Simulation summary

TaNb$_{5}$Te$_{4}$ in P4/mmm / r2SCAN+rVV10 / magnetic moment per formula unit 0.00 μB